First-principles data

r²SCAN predicts that Ba2AgWO6 (I4/m, #87) has a volume of the conventional unit cell of 291.4 Å³ and a number of atoms in the cell of 20.
GGA-PBEsol gives wurtzite CdTe (P6_3mc, #186) a volume of the conventional unit cell of 137.5 Å³ and a number of atoms in the cell of 4.
DFT-LDA predicts that LaBeGa (P-6m2, #187) has a volume of the conventional unit cell of 60.66 Å³ and a number of formula units Z of 1.
r²SCAN gives OsV2O6 (P-42_1m, #113) a volume of the conventional unit cell (18 atoms) of 181.4 Å³.
HSE gives HfV2O (Cmmm, #65) (remark: doubtful: it relaxed to a cell whose proportions differ from the given one's by over 8%) a volume of the conventional unit cell (Z = 2) of 105.2 Å³ and a volume per atom of 13.15 Å³.
GGA-PBE gives WSi (P-6m2, #187) a volume of the conventional unit cell (2 atoms) of 29.99 Å³.
r²SCAN predicts that SmMgAu (P-62m, #189) has a volume of the conventional unit cell (Z = 3) of 211.1 Å³ and a volume per atom of 23.46 Å³.
GGA-PBE predicts that ZrCoSi (Pnma) has a volume of the conventional unit cell of 177.8 Å³, a number of atoms in the cell of 12 and a volume per atom of 14.82 Å³.
SevenNet-0 (machine-learned potential) gives InGaScAlS6 (R3) a volume of the conventional unit cell (hexagonal axes) of 600.5 Å³ and a number of atoms in the cell of 30.
GGA-PBEsol gives L10 TaIr a volume of the conventional unit cell (Z = 1) of 31.27 Å³.
r2SCAN+D4 gives NO2Br (Pmmn, #59) a volume of the conventional unit cell (8 atoms) of 160.6 Å³.
GFN1-xTB (tight binding) predicts that hexagonal-diamond Ge (P6_3/mmc, #194) has a volume of the conventional unit cell (4 atoms) of 97.35 Å³.
DFT-LDA gives Pb4Ge3Sn (P3m1, #156) a volume of the conventional unit cell of 253.7 Å³ and a number of formula units Z of 1.
r²SCAN gives Na2BeSe2 (Ibam, #72) a volume of the conventional unit cell of 421.2 Å³ and a number of atoms in the cell of 20.
MACE-MPA-0 (machine-learned potential) predicts that TaWN (P4/nmm) has a volume of the conventional unit cell of 74.32 Å³ and a number of formula units Z of 2.
PET-OMat-S (machine-learned potential) gives CoCuSi2 (Pmn2_1, #31) (remark: doubtful: it relaxed to a cell whose proportions differ from the given one's by over 8%) a volume of the conventional unit cell (8 atoms) of 100.2 Å³.